DFT results

MgZnO2 in P-6m2 was studied in LDA, where its volume of the conventional unit cell equals 43.27 Å³ and its number of atoms in the cell equals 4.
Within r²SCAN, Ni2PtP6 in P21/c is found to have a unit cell volume (Z = 2) of 257.9 Å³.
Within r²SCAN+U, CaBiFeO4 in Pca2_1, No. 29 is found to have a unit cell volume (Z = 4) of 385.3 Å³.
ScNbO4 in P-4m2, No. 115 was studied in GGA-PBE, where its volume of the unit cell (Z = 1) equals 65.01 Å³.